Calculated properties

| Compound | Space group | Theory | Formation energy relative to the convex hull [meV per atom] | Density of states at the Fermi level [per eV per atom] | Band-structure Sommerfeld coefficient γ_band [mJ/(mol K²)] | Theoretical density [g/cc] | E_form (SOC) [eV/atom] |
|---|---|---|---|---|---|---|---|
| SrV2SbO8 | C2/m | r2SCAN+U | 86 | 0.22 | 6.2 | 4.06 | -2.360 |